Task: estimate the r²SCAN result for Chevrel phase CaMo₆Se₈.
Answer: abs(C_Q) for Mo 1.58 MHz and highest pure quadrupole resonance frequency of molybdenum 0.438 MHz

Q: What does r2SCAN+U give for CuMg₃₀MnO₃₂ [P4/mmm]?
A: The abs(C_Q) for Mn is 0.824 MHz and the highest pure quadrupole resonance frequency of manganese is 0.247 MHz.

Task: estimate the r²SCAN result for Hf₃Pd₃Al₂ [P6₃/mcm].
Answer: abs(C_Q) for Pd 21.7 MHz, highest pure quadrupole resonance frequency of palladium 6.13 MHz, EFG V_zz (Al) -0.12 ×10²¹ V/m², asymmetry parameter of the electric field gradient at Al 0.00, abs(C_Q) for Al 0.420 MHz and highest pure quadrupole resonance frequency of aluminum 0.126 MHz

Task: estimate the r²SCAN result for TiPd₂Pt [P4/mmm].
Answer: abs(C_Q) for Pd 113 MHz and highest pure quadrupole resonance frequency of palladium 33.5 MHz

Q: What does r²SCAN give for Hf2Cu2Sn [P4/mbm]?
A: The abs(C_Q) for Cu is 27.3 MHz, the highest pure quadrupole resonance frequency of copper is 15.3 MHz, the EFG V_zz (Sn) is 1.57 ×10²¹ V/m² and the asymmetry parameter of the electric field gradient at Sn is 0.00.

Q: What does r²SCAN give for Cs2LiAl3F12 [R-3m]?
A: The abs(C_Q) for Li is 0.012 MHz, the highest pure quadrupole resonance frequency of lithium is 0.006 MHz, the EFG V_zz (Al) is -2.94 ×10²¹ V/m², the asymmetry parameter of the electric field gradient at Al is 0.05, the abs(C_Q) for Al is 10.4 MHz and the highest pure quadrupole resonance frequency of aluminum is 3.12 MHz.

Task: estimate the r2SCAN+rVV10 result for EuMg₅Bi₂Sb₂ [P-3m1].
Answer: abs(C_Q) for Bi 94.9 MHz, highest pure quadrupole resonance frequency of bismuth 15.8 MHz, EFG V_zz (Sb) 0.80 ×10²¹ V/m², asymmetry parameter of the electric field gradient at Sb 0.00, abs(C_Q) for Sb 10.6 MHz and highest pure quadrupole resonance frequency of antimony 3.17 MHz

Q: What does r2SCAN+rVV10 give for CdSbSe₂Cl [C2/m]?
A: The abs(C_Q) for Cl is 15.0 MHz and the highest pure quadrupole resonance frequency of chlorine is 7.91 MHz.